Simulation summary

Q: What does r²SCAN give for intermetallic PdCuZn [P2$_1$/m]?
A: The convex hull distance ΔE$_{hull}$ is 105 meV atom⁻¹, the cohesive energy E$_c$ is 3.45 eV atom⁻¹, the DOS at E$_F$ is 0.34 per eV per atom, the bare electronic specific heat coefficient γ is 2.43 mJ/(mol K²) and the density is 9.81 g/cm3.

Task: estimate the r²SCAN result for BaSrCuGeSi$_2$ [Fmmm].
Answer: convex hull distance ΔE$_{hull}$ 19 meV atom⁻¹, cohesive energy E$_c$ 4.03 eV atom⁻¹, DOS at E$_F$ 0.16 per eV per atom, bare electronic specific heat coefficient γ 2.28 mJ/(mol K²) and density 4.73 g/cm3

Q: What does r²SCAN give for MnPd5Ge [P4/mmm]?
A: The convex hull distance ΔE$_{hull}$ is 3 meV atom⁻¹, the cohesive energy E$_c$ is 4.39 eV atom⁻¹, the DOS at E$_F$ is 0.28 per eV per atom, the bare electronic specific heat coefficient γ is 4.69 mJ/(mol K²) and the density is 10.1 g/cm3.

Q: What does r²SCAN give for CrB-type NdGa?
A: The convex hull distance ΔE$_{hull}$ is 0.0 meV atom⁻¹, the DOS at E$_F$ is 0.78 per eV per atom, the bare electronic specific heat coefficient γ is 3.70 mJ/(mol K²), the density is 6.74 g/cm3 and the total magnetization excluding 4f moments is 0.28 μB per formula unit.

Task: estimate the r²SCAN result for Mo5B2P [I4/mcm].
Answer: convex hull distance ΔE$_{hull}$ 0.0 meV atom⁻¹, cohesive energy E$_c$ 5.93 eV atom⁻¹, DOS at E$_F$ 0.61 per eV per atom, bare electronic specific heat coefficient γ 11.44 mJ/(mol K²) and density 8.94 g/cm3

Q: What does r²SCAN give for yttrium iron germanide (YFeGe$_3$) [Cmmm]?
A: The convex hull distance ΔE$_{hull}$ is 62 meV atom⁻¹, the cohesive energy E$_c$ is 4.47 eV atom⁻¹, the DOS at E$_F$ is 0.29 per eV per atom, the bare electronic specific heat coefficient γ is 3.40 mJ/(mol K²) and the density is 6.48 g/cm3.

Task: estimate the r²SCAN result for intermetallic Ti$_6$AuGa [Pm$\bar{3}$].
Answer: convex hull distance ΔE$_{hull}$ 0.0 meV atom⁻¹, cohesive energy E$_c$ 4.66 eV atom⁻¹, DOS at E$_F$ 1.00 per eV per atom, bare electronic specific heat coefficient γ 18.88 mJ/(mol K²), density 7.04 g/cm3 and formation energy with SOC -0.386 eV atom⁻¹

Q: What does r²SCAN give for intermetallic Fe$_5$Al$_3$ [Im$\bar{3}$m]?
A: The convex hull distance ΔE$_{hull}$ is 101 meV atom⁻¹, the cohesive energy E$_c$ is 4.39 eV atom⁻¹, the DOS at E$_F$ is 0.78 per eV per atom, the bare electronic specific heat coefficient γ is 14.80 mJ/(mol K²) and the density is 5.99 g/cm3.